Compound; Symmetry; Functional; Unit cell volume [Å³]; Number of atoms in the cell
Pr2Co2Al; Immm; DFT-PBEsol; 194.0; 10